{"compound": "Ta₅Cu", "space_group": "P2/m, no. 10", "method": "GGA-PBEsol", "volume of the conventional unit cell (Z = 1) [Å³]": 100.6}
{"compound": "SrGa2SeS3", "space_group": "Fddd", "method": "r²SCAN", "volume of the conventional unit cell [Å³]": 5486, "number of atoms in the cell": 224}
{"compound": "Ni₃Au₂Ga₂", "space_group": "R-3m, no. 166", "method": "BEEF-vdW", "volume of the conventional unit cell (hexagonal axes) [Å³]": 309.3, "number of formula units Z": 3, "volume per atom [Å³]": 14.73}
{"compound": "TiPt₈", "space_group": "I4/mmm, no. 139", "method": "r²SCAN", "volume of the conventional unit cell [Å³]": 272.7, "number of formula units Z": 2, "volume per atom [Å³]": 15.15}
{"compound": "PtSe₂Br₆", "space_group": "P-1, no. 2", "method": "optB86b-vdW", "volume of the conventional unit cell [Å³]": 274.2, "number of atoms in the cell": 9}
{"compound": "half-Heusler HfPtPb", "method": "r²SCAN", "volume of the conventional unit cell (Z = 4) [Å³]": 265.6}
{"compound": "W₃MoAl₂C₂", "space_group": "P3m1, no. 156", "method": "WC", "volume of the conventional unit cell [Å³]": 104.9, "number of formula units Z": 1}
{"compound": "Ti₃OsIr", "space_group": "C2/m, no. 12", "method": "GGA-PBEsol", "volume of the conventional unit cell (20 atoms) [Å³]": 291.8}
{"compound": "cubic trivanadium silicide", "method": "r²SCAN", "volume of the conventional unit cell (Z = 2) [Å³]": 102.7}
{"compound": "SiPNCl₆", "space_group": "P-1, no. 2", "method": "r2SCAN+D4", "volume of the conventional unit cell (Z = 2) [Å³]": 445.9}
{"compound": "Rb2LiNp2Se6", "space_group": "C2/m", "method": "r2SCAN+rVV10", "volume of the conventional unit cell [Å³]": 703.6, "number of formula units Z": 2}
{"compound": "BaMgGa₃", "space_group": "F222, no. 22", "method": "HSE", "volume of the conventional unit cell [Å³]": 477.9, "number of formula units Z": 4, "volume per atom [Å³]": 23.90}